Calculated properties

r2SCAN meta-GGA gives Mg3Hg2SeTe4 (R3m) a calculated energy band gap of 0.8 eV.
r²SCAN+rVV10 predicts that RbPSeS2 (Immm) has an energy above hull (E_hull) of 7 meV/atom, a cohesive energy of the solid of 3.40 eV atom⁻¹ and a density ρ of 3.12 g cm⁻³.
r²SCAN+U predicts that MnZr4(PO4)6 (R-3) has a vibrational free energy F_vib at T = 50 K of 90 meV/atom, a vibrational free energy F_vib at T = 100 K of 89 meV/atom, a vibrational free energy F_vib at T = 200 K of 81 meV/atom, a vibrational free energy F_vib at T = 298 K of 66 meV/atom, a vibrational free energy F_vib at T = 600 K of -10 meV/atom and a vibrational free energy F_vib at T = 1000 K of -163 meV/atom.
r²SCAN+rVV10 predicts that LiUO2(PO4)·4H2O (P4/n) has a H–O nearest-neighbor distance of 0.98 Å, a P–O nearest-neighbor distance of 1.54 Å, a U–O nearest-neighbor distance of 1.78 Å and a Li–O nearest-neighbor distance of 1.94 Å.